F5 Fe4 Se3 (Cmcm, No. 63)
functional: PBEsol
remark: not the ground state
cell volume: 753.4 Å³
number of formula units Z: 4

Fe1 Ga3 (P4$_2$/mnm, No. 136)
functional: r2SCAN
cell volume: 248.5 Å³
number of atoms in the cell: 16

ScTaW2C4 (R-3m)
functional: r2SCAN
cell volume (hexagonal axes, 24 atoms): 262.1 Å³
volume per atom: 10.92 Å³

As4 Ca1 Co4 Sr1 (I422, No. 97)
functional: vdW-DF3-opt2
cell volume: 328.6 Å³
number of formula units Z: 2
volume per atom: 16.43 Å³

Cd3 Sc1 (P6$_3$/mmc, No. 194)
functional: r2SCAN
cell volume (Z = 2): 168.9 Å³

HfSi2N4 (Pm)
functional: GFN1-xTB (tight binding)
cell volume (Z = 2): 176.3 Å³
volume per atom: 12.59 Å³

CsVSSe2 (P-1)
functional: LDA
cell volume (10 atoms): 267.0 Å³

C2 Ga1 S1 Zr4 (P$\bar{6}$m2, No. 187)
functional: PBEsol
cell volume (Z = 1): 126.5 Å³

Bi2 Li4 Te1 (I4/mmm, No. 139)
functional: optB86b-vdW
cell volume: 333.3 Å³
number of atoms in the cell: 14
volume per atom: 23.81 Å³

Cs2 F6 Rb1 Sc1 (Fm$\bar{3}$m, No. 225)
functional: TM
cell volume (Z = 4): 808.8 Å³
volume per atom: 20.22 Å³

O6 Sn1 Ta2 (P31m, No. 157)
functional: r2SCAN
cell volume: 128.9 Å³
number of formula units Z: 1
volume per atom: 14.32 Å³

Mg4 Pd5 Sn4 (R3m, No. 160)
functional: r2SCAN
cell volume (hexagonal axes, Z = 3): 763.2 Å³
volume per atom: 19.57 Å³